Simulation summary

formula	space group	case	method	linear specific heat coefficient γ [mJ/(mol K²)]
Zr2Co3Al	P63/mmc	(10-10) surface, 8.7 Å film	PBEsol+DMFT	23.454
Sc5OsPd4	P4/mmm	-	PBEsol+DMFT	12.31
Fe2AlSi	P4/mmm	-	PBEsol+DMFT	12.236
TaNi5	P-1	-	PBEsol+DMFT	12.198
RuNi2Ga	P4/mmm	-	PBEsol+DMFT	20.708
HfNi5	Cmmm	-	PBEsol+DMFT	17.004
LaMn2AlGaB	P4mm	-	PBEsol+DMFT	41.616
Ni5Ge	C2/m	-	PBEsol+DMFT	27.870